Computed values

Task: estimate the vdW-DF3-opt2 result for AuS [Fm-3m].
Answer: volume of the unit cell (Z = 4) 143.2 Å³

Q: What does r²SCAN+U give for Mg3Mn3(AsO4)4 [P21/c]?
A: The volume of the unit cell (Z = 2) is 663.0 Å³ and the volume per atom is 12.75 Å³.